Calculations on Cl1 In1 Pb2 S2 (P3m1, No. 156) with r²SCAN with spin-orbit coupling yield a share of the conduction edge's spins on one axis in r2SCAN of 76 %, a spin splitting at the conduction edge in r2SCAN of 45 meV, a share of the valence edge's spins on one axis in r2SCAN of 50 %, a spin splitting at the valence edge in r2SCAN of 0.000 meV and a Rashba coefficient of the conduction edge in r2SCAN of 1.06 eV Å. Calculations on PbHgSe2 (P3m1) with r²SCAN with spin-orbit coupling yield a share of the conduction edge's spins on one axis in r2SCAN of 50 %, a spin splitting at the conduction edge in r2SCAN of 0.000 meV, a spin splitting at the valence edge in r2SCAN of 24 meV, a Rashba coefficient of the conduction edge in r2SCAN of 0.24 eV Å and a valley splitting of the valence edge in r2SCAN of 24 meV.